Rh4ZnAl3 [Pmmm, #47] by r²SCAN => plasma frequency 4.50 eV, root-mean-square Fermi velocity 7.43 ×10⁵ m/s, ρ0 × λ 21.2 ×10⁻¹⁶ Ω m², smallest intraband plasma frequency 4.30 eV, largest principal value of ωp 4.68 eV, resistivity × MFP along the best axis 18.7 ×10⁻¹⁶ Ω m²
amorphous Zr77Nb23 oxide by r2SCAN+rVV10 (remark: a learned potential made the glass) => density 5.28 g/cm³
cubic antiperovskite Ba3SnO, [001] axis strained uniaxially by +3% by LDA => E_strain 6.100 meV atom⁻¹, axial stress under uniaxial loading (tensile positive) 2.086 GPa
CsF2 [I4/mmm, #139] by r²SCAN => ΔHf -2.0 eV atom⁻¹